Computed values

Fm-3m scandium antimonide (100)/F-43m beryllium selenide (110) interface, fit 2
functional: r2SCAN+rVV10 with HSE06 band edges
remark: this method failed a lab check: a barrier's change between two metals on one substrate
Schottky barrier height for electrons: 1.08 eV
Schottky barrier height for holes: 2.26 eV

Fddd titanium disilicide (010)/I4/mmm neodymium oxytelluride (102) interface
functional: r2SCAN+rVV10 with HSE06 band edges
remark: this method failed a lab check: a barrier's change between two metals on one substrate; 4f levels left out
Schottky barrier height for electrons: 0.754 eV
Schottky barrier height for holes: 1.42 eV

Fd-3m YNi2(111) on I4/mmm Ba2PbO4(001)
functional: r2SCAN+rVV10 with HSE06 band edges
remark: this method failed a lab check: a barrier's change between two metals on one substrate
Schottky barrier height for electrons: -0.318 eV
Schottky barrier height for holes: 2.73 eV

niobium monoxide/beryllium telluride (001)
functional: r2SCAN with HSE06 band edges
remark: this method failed its lab check
Schottky barrier height for electrons: 2.05 eV
Schottky barrier height for holes: 0.36 eV

tantalum disilicide/cadmium sulfide (000-1)
functional: r2SCAN with HSE06 band edges
remark: this method failed a lab check: a barrier's change between two contacts on one III–V crystal; this method failed a lab check: a barrier's change between two nitrides or other such compounds on Si or Ge
Schottky barrier height for electrons: 0.20 eV
Schottky barrier height for holes: 1.97 eV

C2 Ni<sub>5</sub>Ge<sub>3</sub>(100)/P4<sub>2</sub>/mnm magnesium fluoride (110) interface
functional: r2SCAN+rVV10 with HSE06 band edges
remark: this method failed a lab check: a barrier's change between two metals on one substrate
Schottky barrier height for electrons: 2.74 eV
Schottky barrier height for holes: 6.89 eV

gadolinium disilicide/germanium(111)
functional: r2SCAN with HSE06 band edges
remark: 4f levels left out
Schottky barrier height for electrons: 0.44 eV
Schottky barrier height for holes: 0.22 eV

gallium nitride/a-Y<sub>0.6</sub>Nb<sub>0.4</sub>O<sub>1.16</sub>N<sub>0.5</sub> interface
functional: r2SCAN with hybrid band edges
remark: a learned potential made the glass; this method failed a lab check: barrier for electrons
electron tunneling barrier: 0.877 eV

Sc in place of Ni at the interface of NiGe(101) on Ge(111), 1.79×10¹⁴ per cm²
functional: DFT-r2SCAN
remark: another sort of site lies lower; a nearly equal site gives another shift; the Fermi level reaches a band edge; a lone dopant may differ; an idealized interface; this method failed its lab check
Φ<sub>Bn</sub>: 0.34 eV
hole Schottky barrier height: 0.02 eV

gallium nitride/a-La<sub>0.5</sub>Sc<sub>0.5</sub>O<sub>1.29</sub>N<sub>0.14</sub> interface
functional: r2SCAN with hybrid band edges
remark: a learned potential made the glass; this method failed a lab check: barrier for electrons
electron tunneling barrier: 1.659 eV

ruthenium/cadmium sulfide (0001)
functional: r2SCAN with HSE06 band edges
remark: this method failed a lab check: a barrier's change between two contacts on one III–V crystal; this method failed a lab check: a barrier's change between two nitrides or other such compounds on Si or Ge
Schottky barrier height for electrons: -0.362 eV
Schottky barrier height for holes: 2.53 eV
experimental value: Ru on CdS: Schottky barrier for electrons 0.75 eV (in hydrogen)

P4/mbm Hf<sub>3</sub>Si<sub>2</sub>(110)/Cmc2<sub>1</sub> strontium pyroniobate (010) interface
functional: r2SCAN+rVV10 with HSE06 band edges
remark: this method failed a lab check: a barrier's change between two metals on one substrate
Schottky barrier height for electrons: -0.01 eV
Schottky barrier height for holes: 4.06 eV

Pm-3n V3Sn(110) on P4mm BaTiO3(110)
functional: r2SCAN+rVV10 with HSE06 band edges
remark: this method failed a lab check: a barrier's change between two metals on one substrate
Schottky barrier height for electrons: 0.04 eV
Schottky barrier height for holes: 3.24 eV

indium(101)/hafnium oxide (101) (tetragonal zirconia structure)
functional: r2SCAN+rVV10 with HSE06 band edges
Schottky barrier height for electrons: 1.81 eV

zinc(0001)/lithium oxide (110) (antifluorite structure)
functional: r2SCAN+rVV10 with HSE06 band edges
Schottky barrier height for electrons: 3.53 eV

hafnium digermanide/beryllium telluride (001)
functional: r2SCAN with HSE06 band edges
remark: this method failed a lab check: a barrier's change between two contacts on one III–V crystal; this method failed a lab check: a barrier's change between two nitrides or other such compounds on Si or Ge
Schottky barrier height for electrons: 1.34 eV
Schottky barrier height for holes: 1.07 eV